Simulation summary

| Compound | Space group | Theory | Result |
|---|---|---|---|
| intermetallic Sc2IrIn8 | No. 123 | r2SCAN | ε″ (interband, 0.5 eV) 48; ε″ (interband, 0.75 eV) 38; ε″ (interband, 1 eV) 39; ε″ (interband, 1.25 eV) 36; ε″ (interband, 1.5 eV) 34; ε″ (interband, 2 eV) 27 |
| Al(100)/Ni3Sn4(001) stack | - | r2SCAN+rVV10 | work of separation 2.22 J/m^2; minimum distance across the interface d_min 2.49 Å; contact potential Vc 0.0220 eV |